{"compound": "V5CrAl2", "space_group": "#139", "method": "r2SCAN", "closest V–Cr contact distance [angstrom]": 2.53, "NN V–V separation [angstrom]": 2.53, "closest V–Al contact distance [angstrom]": 2.69}
{"compound": "ScTa2Al4", "space_group": "#139", "method": "r2SCAN", "NN Al–Al separation [angstrom]": 2.66, "NN Ta–Ta separation [angstrom]": 2.71, "closest Sc–Al contact distance [angstrom]": 2.89}
{"compound": "RbCo(SO4)2", "space_group": "P-1", "method": "r2SCAN+U", "closest S–O contact distance [angstrom]": 1.45, "closest Co–O contact distance [angstrom]": 1.93, "closest Rb–O contact distance [angstrom]": 2.96}
{"compound": "LiTaMo2O6", "space_group": "#146", "method": "r2SCAN+U", "closest Ta–O contact distance [angstrom]": 1.92, "closest Li–O contact distance [angstrom]": 1.95, "closest Mo–O contact distance [angstrom]": 2.11}
{"compound": "SrCa2CrF8", "space_group": "#47", "method": "r2SCAN+U", "closest Cr–F contact distance [angstrom]": 2.14, "closest Ca–F contact distance [angstrom]": 2.23, "closest Sr–F contact distance [angstrom]": 2.47}
{"compound": "Cs3Tl3GeBr8", "space_group": "R-3m", "method": "r2SCAN+rVV10", "closest Ge–Br contact distance [angstrom]": 2.85, "closest Tl–Br contact distance [angstrom]": 3.31, "closest Cs–Br contact distance [angstrom]": 3.52}
{"compound": "La2Rh2In", "space_group": "P4/mbm", "method": "r2SCAN", "closest La–Rh contact distance [angstrom]": 2.89, "closest Rh–In contact distance [angstrom]": 2.98}
{"compound": "Na2CaZrSe4", "space_group": "#10", "method": "r2SCAN+rVV10", "closest Zr–Se contact distance [angstrom]": 2.68, "closest Ca–Se contact distance [angstrom]": 2.89, "closest Na–Se contact distance [angstrom]": 2.90}